- beta1-ThK₂F₆: r²SCAN elastic stiffness constant C11 73.6 GPa, elastic stiffness constant C12 37.8 GPa, elastic stiffness constant C13 24.9 GPa, elastic stiffness constant C33 136 GPa, elastic stiffness constant C44 17.6 GPa
- SrCaC₂O₆ (space group No. 15): r²SCAN elastic stiffness constant C46 5.8 GPa
- Mg-Zn-Ga compound Mg₂Zn₅Ga₄ (space group No. 71): r²SCAN (remark: elastically unstable) elastic stiffness constant C44 25.1 GPa, elastic stiffness constant C55 -11.1 GPa, elastic stiffness constant C66 31.0 GPa
- Ba-Ag-In compound Ba₃Ag₂In₄ (space group No. 12): r²SCAN elastic stiffness constant C46 0.0 GPa
- Y6P5 (space group C2/m): r²SCAN elastic stiffness constant C44 64.7 GPa, elastic stiffness constant C55 65.5 GPa, elastic stiffness constant C66 53.8 GPa, elastic stiffness constant C15 -14.9 GPa, elastic stiffness constant C25 15.1 GPa, elastic stiffness constant C35 0.1 GPa
- Nb₅V₃S₂₀ (niobium vanadium sulfide) (space group No. 8): r²SCAN+rVV10 elastic stiffness constant C11 56.7 GPa, elastic stiffness constant C12 20.7 GPa, elastic stiffness constant C13 15.1 GPa, elastic stiffness constant C22 159 GPa, elastic stiffness constant C23 12.5 GPa, elastic stiffness constant C33 91.3 GPa
- C₁₀H₁₃NaO₉ (space group No. 2): r²SCAN+rVV10 elastic stiffness constant C11 34.7 GPa, elastic stiffness constant C12 17.2 GPa, elastic stiffness constant C13 12.9 GPa, elastic stiffness constant C22 23.4 GPa, elastic stiffness constant C23 9.3 GPa, elastic stiffness constant C33 41.4 GPa
- Ca₄ZrN₄ (calcium zirconium nitride) (space group No. 2): r²SCAN elastic stiffness constant C11 163 GPa, elastic stiffness constant C12 53.4 GPa, elastic stiffness constant C13 64.2 GPa, elastic stiffness constant C22 173 GPa, elastic stiffness constant C23 53.8 GPa, elastic stiffness constant C33 164 GPa
- CaV₂B₆ (calcium vanadium boride) (space group No. 71): r²SCAN elastic stiffness constant C11 464 GPa, elastic stiffness constant C12 88.6 GPa, elastic stiffness constant C13 71.2 GPa, elastic stiffness constant C22 354 GPa, elastic stiffness constant C23 156 GPa, elastic stiffness constant C33 424 GPa
- La2Al2I (space group P63/mmc): r²SCAN+rVV10 elastic stiffness constant C11 110 GPa, elastic stiffness constant C12 29.3 GPa, elastic stiffness constant C13 32.1 GPa, elastic stiffness constant C33 75.2 GPa, elastic stiffness constant C44 40.3 GPa
- Rb5Li6B11O22 (space group C2): r²SCAN elastic stiffness constant C46 8.8 GPa
- AgRbSb₂S₄ (space group No. 15): r²SCAN+rVV10 elastic stiffness constant C46 -5.8 GPa